crystal  symmetry  system  method  avg. screening shift (Rh 3d5/2) [eV]
ThRhP  I41md  element: Rh  DFT-r2SCAN  0.41